First-principles data

With r2SCAN + spin-orbit coupling, we obtain for rhombohedral PbSeBr<sub>6</sub> (R-3) a hole-band spin splitting of 0.00 meV, a k-linear spin-splitting coefficient of the valence band of 0.00 eV Å, a spin-splitting energy ΔE (CB) of 0.00 meV and a linear spin-splitting coefficient of the conduction band of 0.00 eV Å.
With r2SCAN+rVV10, we obtain for tetragonal Cs<sub>2</sub>PuBr<sub>2</sub>Cl<sub>4</sub> (I4/mmm) a cell volume per atom of 33.4 A^3/atom.
Calculations on monoclinic Ag<sub>2</sub>Al (Cm) with GGA-PBEsol yield a D(E) averaged from about 0.2 eV below to about 0.2 eV above E<sub>F</sub> of 0.279 states/eV per atom.
With r²SCAN, we obtain for orthorhombic Ca<sub>3</sub>InN<sub>3</sub> (Cmcm) a hole effective mass along b of 0.30 m_e, a m*<sub>h</sub>,∥c of 1.3 m_e and an a-axis hole mass m<sub>h</sub>,a of 6.3 m_e.